## CdC2O4·3H2O (P-1), holes
r2SCAN + SOC results
remark: The holes are so heavy that they may hop rather than move in bands, which the calculation assumes
thermoelectric power (TEP) at 300 K with doping of 1e+18 per cubic centimetre: 763 μV/K
thermoelectric power (TEP) at 300 K with doping of 1e+19 per cubic centimetre: 565 μV/K
thermoelectric power (TEP) at 300 K with doping of 1e+20 per cubic centimetre: 366 μV/K
thermoelectric power (TEP) at 300 K with doping of 1e+21 per cubic centimetre: 164 μV/K